{"compound": "TiNb3O6", "space_group": "R-3, rhombohedral", "system": "at 300 kelvin", "method": "r2SCAN+U", "median free path (heat carriers) [nm]": 110, "median speed (heat carriers) [km/s]": 3.9, "median lifetime (heat carriers) [ps]": 25}